DFT results

PET-OMat-S (machine-learned potential) predicts that CaIrP in P-6m2 has a unit cell volume of 59.80 Å³, a number of formula units Z of 1 and a volume per atom of 19.93 Å³.
r2SCAN predicts that the Ru-Rh compound Ru₃Rh in Pm3̄m, No. 221 has a volume of the conventional unit cell of 54.28 Å³ and a number of formula units Z of 1.
LDA predicts that arsenopyrite (FeAsS) has a cell volume of 163.8 Å³ and a number of formula units Z of 4.
rev-vdW-DF2 predicts that Pb₃Sb₂O₈ in C2/m, No. 12 has a conventional cell volume (26 atoms) of 424.2 Å³ and a volume per atom of 16.31 Å³.
PET-OMat-S (machine-learned potential) predicts that the Co-Al compound Co₂Al₃ in P3̄m1, No. 164 has a unit cell volume (5 atoms) of 68.33 Å³ and a volume per atom of 13.67 Å³.
LDA predicts that Sn₂S₃Se in Pm, No. 6 has a unit cell volume of 135.4 Å³, a number of atoms in the cell of 6 and a volume per atom of 22.57 Å³.
SevenNet-l3i5 (machine-learned potential) predicts that Li₂ClBr in I4̄2d, No. 122 has a conventional cell volume of 375.1 Å³ and a number of formula units Z of 4.
r2SCAN+rVV10 gives Cd5Te4Cl2 in P42/nmc a cell volume of 698.3 Å³ and a number of formula units Z of 2.